compound  symmetry  method  ωp (E ∥ a) [eV]  ωp,b [eV]  c-axis plasma frequency [eV]  highest Drude plasma frequency along any direction [eV]
NbS₂  No. 12  r2SCAN+rVV10  1.67  4.18  1.85  4.18
TlPb₃Se₄  No. 221  r2SCAN+rVV10  2.22  2.22  2.22  2.22
CuTe  Fm-3m  r2SCAN+rVV10  7.81  7.81  7.81  7.81